First-principles data

At the PBEsol+D3(BJ) level, Cd3Hg2Te5 in #160 shows a unit cell volume (hexagonal axes) of 994.5 Å³ and a number of formula units Z of 3. At the PET-MAD-S 1.6 (machine-learned potential) level, GeSi2 in #8 shows a unit cell volume (24 atoms) of 502.9 Å³. At the TM level, MoNi5 in #189 shows a volume of the conventional unit cell of 67.01 Å³ and a number of atoms in the cell of 6. At the r2SCAN+U level, CuPt2RhO6 in #12 shows a unit-cell volume of 283.4 Å³ and a number of atoms in the cell of 20. According to PET-OMat-S (machine-learned potential), awaruite (FeNi3) has a cell volume (Z = 1) of 44.03 Å³. According to r²SCAN, Sc3Pd12Sb in #123 has a unit-cell volume (Z = 1) of 253.0 Å³. According to r²SCAN, NaSrTa2O6F in #74 has a unit-cell volume (44 atoms) of 581.7 Å³. According to rSCAN, wurtzite cadmium selenide in #186 has a cell volume V (4 atoms) of 114.8 Å³. At the HSE12 level, Ag8Ni in #139 shows a cell volume V (Z = 2) of 303.6 Å³. According to r2SCAN+rVV10, germanium telluride in #166 has a unit-cell volume (hexagonal axes) of 341.3 Å³, a number of formula units Z of 6 and a volume per atom of 28.44 Å³. According to r²SCAN, La7Nb16N32 in #6 has a unit cell volume (Z = 1) of 698.5 Å³. At the r²SCAN level, CrPdAl2 in #123 shows a unit cell volume (4 atoms) of 57.40 Å³. According to rMS-RPBEl, AlInGa2N2As2 in #6 has a volume of the unit cell of 141.1 Å³, a number of formula units Z of 1 and a volume per atom of 17.64 Å³. At the PET-MAD-S 1.6 (machine-learned potential) level, Cr3TaCN3 in #156 shows a unit cell volume (8 atoms) of 71.26 Å³. At the rev-vdW-DF2 level, ZrWAg in P4/nmm shows a unit cell volume (6 atoms) of 109.2 Å³. At the LDA level, MoRe3S4Te4 in #160 shows a unit cell volume (hexagonal axes) of 743.7 Å³, a number of formula units Z of 3 and a volume per atom of 20.66 Å³. At the LDA level, TaAg3 in #139 shows a unit cell volume (Z = 2) of 129.0 Å³ and a volume per atom of 16.13 Å³. At the revPBE+D3 level, Na2Zn3(SeO3)4 in #15 shows a cell volume V of 1197 Å³ and a number of formula units Z of 4. According to MACE-MPA-0 (machine-learned potential), Ti4SiGe3 in #8 has a cell volume (16 atoms) of 275.3 Å³. According to r2SCAN+rVV10, Ca3Al3N5 in #2 has a unit cell volume (22 atoms) of 287.5 Å³. At the PBE+D3 level, Ca4SnPbO8 in P2/m shows a cell volume of 193.2 Å³ and a number of formula units Z of 1. At the PET-OMat-S (machine-learned potential) level, PuTa2Rh9 in #164 shows a conventional cell volume (12 atoms) of 181.1 Å³ and a volume per atom of 15.09 Å³. At the r²SCAN level, Ba2CdTe2F2 in P-4m2 shows a conventional cell volume (Z = 1) of 199.9 Å³ and a volume per atom of 28.55 Å³. At the PBE level, Ta3Co7B2 in #166 shows a unit cell volume (hexagonal axes, Z = 3) of 406.1 Å³. At the optPBE-vdW level, TaWAs2 in #44 shows a unit cell volume (8 atoms) of 138.2 Å³. According to r2SCAN+U, Co2CrO5 in #15 has a unit-cell volume (32 atoms) of 289.9 Å³. According to r2SCAN+rVV10, K4BiF in #63 has a volume of the conventional unit cell of 796.3 Å³ and a number of atoms in the cell of 24. At the PET-OMAD-S (machine-learned potential) level, PbZnSe2 in #156 shows a cell volume V of 116.4 Å³ and a number of formula units Z of 1. According to r²SCAN, TiTa2Nb4 in #12 has a volume of the unit cell of 250.3 Å³ and a number of formula units Z of 2. At the MACE-MPA-0 (machine-learned potential) level, ZnGa2SiAs4 in #121 shows a cell volume V (16 atoms) of 368.1 Å³. At the SevenNet-0 (machine-learned potential) level, SrAuP in P213 shows a conventional cell volume of 298.0 Å³ and a number of formula units Z of 4. At the r2SCAN+rVV10 level, CsPb2PdBr8 in #2 shows a volume of the unit cell (Z = 1) of 382.9 Å³.